[mBEEF] tetragonal ZrSi3C4 (P-4m2, #115): unit-cell volume (Z = 1) = 93.14 Å³, volume per atom = 11.64 Å³
[PBEsol] tetragonal TaNb2Rh3 (P4/mmm, #123): conventional cell volume = 92.08 Å³, number of formula units Z = 1
[optB88-vdW] monoclinic Rb2CaThS4 (P2/m, #10): cell volume (8 atoms) = 230.6 Å³
[HSE06] tetragonal Ra2PbO4 (I4/mmm, #139): volume of the unit cell (14 atoms) = 259.1 Å³